DFT results

MgAg12Zn6 (space group R-3) by r2SCAN → volume of the unit cell (hexagonal axes, Z = 3) 927.4 Å³
CdAsP (space group I2_12_12_1) by HSE06 → unit cell volume 287.0 Å³, number of formula units Z 4